Computed values

La2UO3Te2 [P4/nmm, No. 129]
functional: DFT-r2SCAN
theoretical density: 7.84 g cm⁻³
energy above the convex hull of competing phases: 47 meV atom⁻¹
atomization energy per atom: 6.26 eV/atom
N(EF): 0.05 per eV per atom

Mg2TaMoO6 [R3, No. 146], calculated at 300 K
functional: r2SCAN+U
cubic force at classical thermal amplitudes (% of harmonic): 15
four-phonon scattering as a percentage of all scattering of heat-carrying phonons: 4
coherences' conductivity κC as a percentage of total lattice thermal conductivity: 4

Sc2ZrCu3Al3 [Amm2]
functional: DFT-r2SCAN
mean Bader charge on scandium atoms: 1.55 e
mean Bader charge on zirconium atoms: 1.40 e
mean Bader charge on copper atoms: -2.23 e
mean Bader charge on aluminum atoms: 0.74 e

PtTa2S2Se4, P_Se (3-fold site) in a sheet, x_P = 8.33%
functional: DFT-PBEsol
density of states within about 0.4 eV of the Fermi energy: 0.228 states/eV per atom

C17H19ClN2O3 [C2]
functional: DFT-r2SCAN
electronic band gap at the r2SCAN level without SOC: 3.09 eV

Hg5Se4S [P3m1, No. 156]
functional: r2SCAN+rVV10
calculated band gap Eg: 0.00 eV

MgHf3C [Pm-3m, No. 221]
functional: DFT (LDA)
remark: without LO-TO splitting
highest phonon wavenumber at q = 0 (without LO–TO splitting): 622 cm⁻¹

CdTiNb2O8 [P2, No. 3]
functional: DFT-r2SCAN
net spin moment: 0.00 μB per atom

tungsten(VI) oxide [Cc, No. 9]
functional: r2SCAN+U
E_form: -2.17 eV/atom
expt.: WO3 (yellow, P21/c): formation enthalpy = -840 kJ/mol, or -2.18 eV/atom (298 K)

YAg2SnS4 [P2/m]
functional: DFT-r2SCAN
elastic stiffness constant C11: 83.9 GPa
elastic stiffness constant C12: 51.5 GPa
elastic stiffness constant C13: 56.7 GPa
elastic stiffness constant C22: 127 GPa
elastic stiffness constant C23: 57.1 GPa
elastic stiffness constant C33: 119 GPa

Ti4WRh3 [P4/mmm]
functional: DFT-r2SCAN
R at λ = 450 nm: 47 %
R at λ = 550 nm: 53 %
R at λ = 633 nm: 56 %
R at λ = 650 nm: 57 %

RhTe(10-10) [P63/mmc] grown on Ir2P(110) [Fm-3m]
functional: r2SCAN+rVV10
work per unit area to separate the interface into two free surfaces: 2.22 J m⁻²
shortest interatomic distance across the interface: 2.61 Å
ΔΦ (film relative to the substrate): -0.35 eV

AgMgGaTe3 [Cm]
functional: Boltzmann equation in r2SCAN+rVV10
coherence fraction κC/(κP + κC) at room temperature in vdW-corrected r2SCAN: 3.11 %
max-to-min anisotropy ratio of the phonon thermal conductivity at room temperature from r²SCAN BTE calculations: 1.50
smallest principal value of the lattice thermal conductivity tensor at room temperature from the Boltzmann transport equation with r²SCAN: 1.68 W m⁻¹ K⁻¹
mode-averaged phonon linewidth normalized by frequency at room temperature in r2SCAN with van der Waals corrections: 2.6 %
direction-averaged lattice contribution to the thermal conductivity at room temperature from Boltzmann transport theory at the r2SCAN level: 1.98 W m⁻¹ K⁻¹

Ruddlesden–Popper Sr3Ti2O7, Ti_i
functional: r2SCAN with HSE06 band edges
remark: further charges may be stable
E(+1/0) - E_VBM: 3.44 eV
E_CBM - E(+1/0): 0.00 eV

orthorhombic bismuth chromite
functional: r2SCAN+U
remark: without LO-TO splitting
highest phonon wavenumber at q = 0 (without LO–TO splitting): 671 cm⁻¹

hexagonal perovskite Ba5Ta4O15, neutral Va_Ta, Wyckoff 2c, x = 0, y = 0, z = 0.31, tantalum-rich
functional: DFT-r2SCAN
energy of formation with atoms fixed at their unrelaxed positions: 19.03 eV
total moment difference (final − initial): 1 Bohr magnetons